Calculated properties

crystal; space group; functional; formation enthalpy [eV/atom]
Mn3Se4; P-1; r²SCAN; -0.8
Sr2CrAmO6; P21/c; r²SCAN+U; -2.9